| compound | symmetry | system | method | remark | result |
|---|---|---|---|---|---|
| Cu23Ir8Pt7Ta62 metallic glass | - | - | r2SCAN meta-GGA | a learned potential made the glass; some cells are partly ordered | harmonic heat capacity (100 K) 0.117 J/(g K); harmonic heat capacity (150 K) 0.138 J/(g K); harmonic heat capacity (200 K) 0.147 J/(g K); harmonic heat capacity (250 K) 0.151 J/(g K); harmonic heat capacity (300 K) 0.154 J/(g K); harmonic heat capacity (400 K) 0.156 J/(g K) |
| Ca3La2Sb3O14 | C2/m | - | r2SCAN meta-GGA | - | net moment 0.05 μB/atom |
| BaPtSn | P2_13 | - | PBEsol + SOC | - | superconducting temperature at other mu star (0.10) 0.00 K; superconducting temperature at other mu star (0.16) 0.00 K |
| AlCa2CuIr | Imm2 | - | r2SCAN meta-GGA | - | states at Fermi level with spin-orbit coupling 0.42 per eV per atom; cohesive energy with spin-orbit coupling 4.08 eV/atom |
| c-indium(III) oxide | - | indium-site beryllium | HSE06 hybrid DFT | shallow levels aren't counted | lowest stable charge -1 e |
| NbMnAl | Imma | - | r2SCAN meta-GGA | - | states at the Fermi level per eV per atom of its element (Nb 4d) 0.39; states at the Fermi level per eV per atom of its element (Mn 3d) 0.38; states at the Fermi level per eV per atom of its element (Al 3p) 0.11 |
| K3AlO3 | C2/m | - | r2SCAN meta-GGA | - | distance to the next valence band 0.01 eV |
| CsF5H4 | I4_1/a | - | r2SCAN shifted to the HSE06 gap | - | refractive index at long wavelengths 1.32; electronic permittivity 1.73; refractive index at 589 nm 1.32; birefringence at long wavelengths 0.001; birefringence at 589 nm 0.001; Abbe number 110 |